We ran r2SCAN+rVV10 on KHCO3 (P21/c) and found that its E_f is -1.66 eV/atom. When it is measured, the formation enthalpy is -963.2 kJ/mol (298 K).
When orthorhombic BaCuGe2SiSr (Fmmm) is calculated with r2SCAN, the E_f is -0.56 eV/atom.
When orthorhombic Fe4V3WZr4 (Amm2) is calculated with r2SCAN, the E_f is -0.10 eV/atom.
We ran r2SCAN on rhombohedral N4Zr3 (R-3m) and found that its E_f is -1.81 eV/atom.
When tetragonal CaCo2Si2 (I4/mmm) is calculated with r2SCAN, the E_f is -0.55 eV/atom.
When Mg3WRh4 (I4/mmm) is calculated with r2SCAN, the E_f is -0.47 eV/atom.
We ran PBEsol on orthorhombic Ag2PdSn (Amm2) and found that its E_f is -0.05 eV/atom.
We ran r2SCAN on Ho2HfS5 (Pnma) and found that its E_f is -2.17 eV/atom.